Computed values

formula, symmetry, functional, calculated E_gap [eV]
FrNa2NbS4, I-42m, HSE06 hybrid DFT, 3.09